K4ICl7 (P1)
functional: PET-OMAD-S (machine-learned potential)
unit cell volume: 400.4 Å³
number of formula units Z: 1

Hf1 N3 Zr2 (#71)
functional: MACE-MPA-0 (machine-learned potential)
unit cell volume: 144.5 Å³
number of formula units Z: 2
volume per atom: 12.04 Å³

Ba2 F2 P2 Sn1 (#115)
functional: BEEF-vdW
unit cell volume (7 atoms): 173.5 Å³
volume per atom: 24.79 Å³

B2 C2 Y1 (#140)
functional: DFT (PBEsol)
unit cell volume (20 atoms): 199.7 Å³

NaNbSi$_{2}$O$_{7}$·3H$_{2}$O (#1)
functional: PBE0
unit cell volume: 391.6 Å³
number of atoms in the cell: 40

C1 In1 Sc1 Ti2 (#123)
functional: DFT (PBEsol)
unit cell volume (Z = 1): 79.23 Å³

Al4 Co1 Cu5 (#156)
functional: DFT (PBEsol)
unit cell volume: 129.3 Å³
number of atoms in the cell: 10

H2 I1 N3 Sr6 (#164)
functional: DFT (r2SCAN)
unit cell volume (12 atoms): 266.0 Å³
volume per atom: 22.17 Å³

O7 Sc1 Ta1 Y2 (#65)
functional: MACE-MPA-0 (machine-learned potential)
unit cell volume (22 atoms): 294.8 Å³

H3 Ni1 Sr1 (#63)
functional: DFT (r2SCAN)
unit cell volume: 233.0 Å³
number of atoms in the cell: 20

Ge3 Si1 (#26)
functional: DFT (r2SCAN)
unit cell volume: 176.2 Å³
number of formula units Z: 2

Rh5Pt3Ge4 (Pm)
functional: DFT (r2SCAN)
unit cell volume (Z = 1): 173.5 Å³

Cs1 F14 H7 Li4 Mg6 Rb4 (#65)
functional: r²SCAN+rVV10
unit cell volume (72 atoms): 874.1 Å³
volume per atom: 12.14 Å³

InVO4 (C2/c)
functional: DFT (r2SCAN)
unit cell volume: 295.9 Å³
number of formula units Z: 4
volume per atom: 12.33 Å³

β-elemental tin
functional: DFT (r2SCAN)
unit cell volume: 110.3 Å³
number of atoms in the cell: 4

Co7 Mn1 (#225)
functional: MEAM (force field)
unit cell volume (32 atoms): 355.6 Å³
volume per atom: 11.11 Å³

potassium dititanate (K$_{2}$Ti$_{2}$O$_{5}$) (#12)
functional: DFT (r2SCAN)
unit cell volume (18 atoms): 280.4 Å³

Lu6 P3 Se2 Te1 (#12)
functional: hybrid DFT (HSE06)
unit cell volume (24 atoms): 542.9 Å³

tetragonal SrC2 (I4/mmm)
functional: PET-MAD-S 1.6 (machine-learned potential)
unit cell volume: 114.7 Å³
number of formula units Z: 2

ZnAlC (F-43m)
functional: PBE+D3
unit cell volume (12 atoms): 146.0 Å³

Ag1 Br4 I1 Pb2 (#12)
functional: r²SCAN+rVV10
unit cell volume: 483.4 Å³
number of formula units Z: 2

Nb3MoO8 (C222)
functional: SevenNet-0 (machine-learned potential)
remark: doubtful: it relaxed to a cell whose proportions differ from the given one's by over 8%
unit cell volume (24 atoms): 326.3 Å³

AgAu2InSn2 (P-4m2)
functional: DFT (PBEsol)
unit cell volume (Z = 1): 136.7 Å³

Al1 As2 B1 (#51)
functional: rev-vdW-DF2
unit cell volume: 172.6 Å³
number of formula units Z: 2

lead zirconate titanate 50/50 (Pb$_{2}$ZrTiO$_{6}$) (#107)
functional: DFT (PBE)
unit cell volume: 278.9 Å³
number of atoms in the cell: 20

Nb4 Re1 (#87)
functional: DFT (PBEsol)
unit cell volume (10 atoms): 167.4 Å³

Pb1 Se4 Te2 Zn5 (#156)
functional: PET-OMat-S (machine-learned potential)
unit cell volume: 335.9 Å³
number of formula units Z: 1

Ir1 La1 Si2 (#63)
functional: DFT (PBE)
unit cell volume (Z = 4): 313.4 Å³

TaV3CrRh (Pm)
functional: DFT (PBEsol)
unit cell volume (Z = 1): 81.19 Å³

Al5 Ni1 (#167)
functional: DFT (PBEsol)
unit cell volume (hexagonal axes): 528.2 Å³
number of formula units Z: 6
volume per atom: 14.67 Å³

Ra2SrF6 (I4/mmm)
functional: hybrid DFT (HSE06)
unit cell volume: 359.1 Å³
number of formula units Z: 2

Mo5 V1 (#65)
functional: DFT (r2SCAN)
unit cell volume (12 atoms): 182.6 Å³
volume per atom: 15.22 Å³